Simulation summary

With DD-RSH-CAM, we obtain for the Sc_Mo defect in 2H-moly disulfide (remark: further charges may be stable) a transition level ε(0/1-) measured from the VBM of 0.12 eV, a transition level ε(0/1-) measured down from the CBM of 1.35 eV, a transition level ε(1-/2-) measured from the VBM of 0.96 eV and a transition level ε(1-/2-) measured down from the CBM of 0.51 eV. With r²SCAN, we obtain for HfPd4Zn2Sn (P4/mmm) a bare conduction-electron plasma energy Ep of 5.46 eV, a minimum Drude plasma frequency over polarization directions of 4.67 eV, a lowest bulk plasmon energy of 12.96 eV, a plasmonic figure of merit −ε′/ε″ at 633 nm of 0.01, a solar energy absorption of an opaque layer of 42 % and a T_vis of a 10 nm film of 34 %. Calculations on the Rh-Pt compound RhPt₇ (Fm3̄m) with r²SCAN yield a calculated band gap Eg of 0.0 eV. With r2SCAN+rVV10, we obtain for glassy SiNbGeOx (Si:Nb:Ge = 42:32:26) (remark: a learned potential made the glass; the cells have voids) a specific heat capacity in the harmonic approximation at 100 K of 0.223 kJ/(kg K), a specific heat capacity in the harmonic approximation at 150 K of 0.335 kJ/(kg K), a specific heat capacity in the harmonic approximation at 200 K of 0.424 kJ/(kg K), a specific heat capacity in the harmonic approximation at 250 K of 0.495 kJ/(kg K), a specific heat capacity in the harmonic approximation at 300 K of 0.553 kJ/(kg K) and a specific heat capacity in the harmonic approximation at 400 K of 0.636 kJ/(kg K). With r2SCAN+rVV10, we obtain for C₁₂H₁₂Br₂N₈ (C2/c) a volume per atom of 11 A^3/atom. Calculations on Ba₂CaB₂O₆ (R3̄m) with PBEsol yield a lowest Γ-point phonon frequency excluding acoustic modes (imaginary reported as negative) of 54.53 cm^-1, a mean electronic dielectric constant ε∞ of 3.525, an average κL at 300 K of 1.450 W/mK, a κl,avg (300 K, no isotope scattering) of 1.457 W/mK, a directionally averaged long-wavelength refractive index of 1.877 and a birefringence n∥ − n⊥ relative to the optic axis of -0.145. Calculations on Rb2Nb6VCl18 (R-3) (at 600 K) with r2SCAN+U yield a cubic force at classical thermal amplitudes (% of harmonic) of 22, a percentage share of four-phonon interactions in the scattering of heat-conducting phonons of 22 and a wave-like tunneling share of κL in percent of 30. Calculations on iron cobalt aluminum silicide (Fe₂Co₂Al₃Si) (P4/mmm) (4:4 superlattice) with LDA (remark: doubtful: it includes the strain energy of another functional's geometry) yield a ΔEf of -0.6 eV atom⁻¹. Calculations on WRhCoCu (F-43m) with PBEsol yield a density of states within about 0.2 eV of the Fermi energy of 0.899 states/eV per atom, a mean Fermi speed of 2.092 10⁵ m/s and a spin polarization P close to the Fermi level of 19.00 %. Calculations on hafnium indium nitride (Hf₂In₂N) (R3̄m) with r²SCAN yield a ΔEf of -0.9 eV atom⁻¹. With QSGW, we obtain for gold bismuth sulfide (AuBiS₂) (R3̄m) a calculated minimum direct band gap of 2.685 eV. With r²SCAN, we obtain for the Eu-Ir-Ga compound Eu₂Ir₃Ga₉ (Cmcm) a per-atom electron population of the occupied Ga(4s) states of 1.0, a band center ε_4s − EF of occupied Ga states of -6.65 eV, a per-atom electron population of the occupied Ga(4p) states of 2.0 and a band center ε_4p − EF of occupied Ga states of -3.71 eV. With HSE06, we obtain for interstitial In in InGaO3 (R-3) (remark: further charges may be stable) a transition level ε(3+/2+) measured from the VBM of 3.27 eV, a transition level ε(3+/2+) measured down from the CBM of 0.15 eV, a transition level ε(2+/1+) measured from the VBM of 3.35 eV, a transition level ε(2+/1+) measured down from the CBM of 0.07 eV, a transition level ε(1+/0) measured from the VBM of 3.40 eV and a transition level ε(1+/0) measured down from the CBM of 0.02 eV. With r²SCAN, we obtain for Sc₄SiSe₃ (I4/mmm) (remark: metallic, and in good metals electrons carry most of the heat) an electronic thermal conductivity at 300 K from the Wiedemann–Franz law (PBEsol) of 33 W/mK, a bulk/shear modulus ratio of 1.52, a longitudinal sound velocity vL of 5.94 km/s, a speed of sound (transverse waves) of 3.52 km/s, a Debye velocity of 3.90 km/s, a Debye characteristic temperature of 424 K and an amorphous limit of the lattice thermal conductivity of 0.97 W/mK. With r²SCAN, we obtain for Sc3Cu2Al7 (R-3m) a resistivity × MFP, worst axis of 21.1 ×10⁻¹⁶ Ω m². Calculations on amorphous As24Se39Te37 with r2SCAN+rVV10 (remark: a learned potential made the glass; this method failed its lab check; its conductivities tend to be low) yield an Allen-Feldman thermal conductivity at 300 K of 0.134 W/mK and a thermal diffusivity a (T = 300 K) of 0.108 mm²/s.